DFT results

We ran MACE-MPA-0 (machine-learned potential) on PtIrNi2Al4 [Pmm2] and found that its unit cell volume (Z = 1) is 105.3 Å³.
When Mn2 O7 Sr3 [No. 139] is calculated with r2SCAN+rVV10, the unit cell volume (24 atoms) is 285.1 Å³ and the volume per atom is 11.88 Å³.
When Mn3 Ni1 [No. 221] is calculated with DFT-PBEsol (remark: doubtful), the unit cell volume (Z = 1) is 41.06 Å³.
We ran PET-OMat-S (machine-learned potential) on Ag2 Mg1 Sc4 Zn1 [No. 166] and found that its unit cell volume (hexagonal axes, 24 atoms) is 492.8 Å³ and its volume per atom is 20.53 Å³.
When Hf1 N4 V3 [No. 221] is calculated with PET-OMAD-S (machine-learned potential), the unit cell volume (8 atoms) is 74.47 Å³ and the volume per atom is 9.308 Å³.
When magnesium nitride [No. 194] is calculated with DFT (LDA), the unit cell volume is 121.8 Å³ and the number of atoms in the cell is 10.
When N4 W1 Zn3 [No. 26] is calculated with MACE-MPA-0 (machine-learned potential), the unit cell volume is 206.4 Å³ and the number of formula units Z is 2.
We ran DFT-PBEsol on Co2 Hf1 S8 Zr2 [No. 12] and found that its unit cell volume is 459.0 Å³ and its number of formula units Z is 2.
When Ba1 Hf2 O6 Sr1 [No. 225] is calculated with MS1, the unit cell volume is 569.1 Å³ and the number of formula units Z is 4.
When Lu2 P3 Rb3 [No. 166] is calculated with revPBE, the unit cell volume (hexagonal axes) is 1019 Å³, the number of atoms in the cell is 24 and the volume per atom is 42.46 Å³.
When Au1 Nb2 Pt1 [No. 139] is calculated with DFT-r2SCAN, the unit cell volume is 133.7 Å³, the number of formula units Z is 2 and the volume per atom is 16.72 Å³.
When Ag5 Cd1 Sr1 [No. 119] is calculated with r2SCAN+D3(BJ)-ATM, the unit cell volume is 287.4 Å³ and the number of formula units Z is 2.
When O4 V1 Zn2 [No. 12] is calculated with DFT-PBEsol, the unit cell volume (14 atoms) is 156.3 Å³ and the volume per atom is 11.16 Å³.
We ran r2SCAN+rVV10 on Cl6 Mg1 Tl4 [No. 167] and found that its unit cell volume (hexagonal axes) is 1880 Å³ and its number of atoms in the cell is 66.
When Sc2 Y3 [No. 166] is calculated with DFT-r2SCAN, the unit cell volume (hexagonal axes) is 446.3 Å³ and the number of atoms in the cell is 15.
When TiSi2-type titanium digermanide is calculated with DFT (LDA), the unit cell volume is 363.2 Å³, the number of formula units Z is 8 and the volume per atom is 15.13 Å³.